At the r2SCAN meta-GGA level, Ag3AuGa4Sr2 (space group P-4m2) shows a ρλ figure of merit along the worst transport axis of 36.6 ×10⁻¹⁶ Ω m².

At the r2SCAN meta-GGA level, Cu6Fe2SnS8 (space group P-4m2) (at 300 K) shows a median mean free path of heat-carrying phonons of 130 nm, a median group velocity v_g of the heat carriers of 2.3 km/s and a median phonon lifetime (heat-carrying modes) of 40 ps.